DFT results

We ran r²SCAN on orthorhombic Co₅Ni₇ in Cmmm, No. 65 and found that its ρ is 9.24 g/cm^3, its signed distance to the hull of all other phases (positive above) is 19 meV/atom, its cohesive energy E_c is 4.66 eV atom⁻¹ and its total density of states (TDOS) at E_F is 0.79 per eV per atom.
When tetragonal WCrSi in I4/mmm, No. 139 is calculated with PBEsol, the ρ is 10.28 g/cm^3, the signed distance to the hull of all other phases (positive above) is 264 meV/atom and the total density of states (TDOS) at E_F is 0.57 per eV per atom.
When monoclinic BiTa₃O₉ in P2₁/m, No. 11 is calculated with r²SCAN, the ρ is 8.87 g/cm^3, the signed distance to the hull of all other phases (positive above) is 11 meV/atom and the cohesive energy E_c is 6.76 eV atom⁻¹.
When NaGdTiO4 in Pbcm is calculated with r2SCAN+U, the ρ is 5.47 g/cm^3 and the signed distance to the hull of all other phases (positive above) is 15 meV/atom.